Simulation summary

- MgS14Si2Y6 in P3, no. 143: DFT (r2SCAN) highest polar LO phonon frequency 581 1/cm
- CoO3Si in Pbca, no. 61: r2SCAN+U and HSE06 highest polar LO phonon frequency 1113 1/cm
- Ba5Bi3F in I4/mcm: r2SCAN and r2SCAN+rVV10 highest polar LO phonon frequency 249 1/cm
- DyBi2O4Cl in P4/mmm: DFT (r2SCAN) highest polar LO phonon frequency 551 1/cm
- Bi2O2Se in C2/c: r2SCAN and r2SCAN+rVV10 highest polar LO phonon frequency 539 1/cm
- BaGaAlTe4 in P4/nbm: r2SCAN and r2SCAN+rVV10 highest polar LO phonon frequency 354 1/cm
- ReO3-type CaF6Hf: DFT (r2SCAN) highest polar LO phonon frequency 600 1/cm
- BaCaMgP2 in Cmc21: r2SCAN and r2SCAN+rVV10 highest polar LO phonon frequency 377 1/cm